* lead mercury sulfide (Pb3HgS4) (#123): r²SCAN lowest zone-center optical phonon frequency (negative if imaginary) -45.98 cm^-1
* nickel aluminum arsenide (Ni5AlAs2) (#71): r²SCAN occupation n_3d per Ni atom 8.9, occupied Ni 3d band centre relative to E_F -2.18 eV, occupation n_3p per Al atom 2.3, occupied Al 3p band centre relative to E_F -4.03 eV, occupation n_4s per As atom 1.7, occupied As 4s band centre relative to E_F -12.15 eV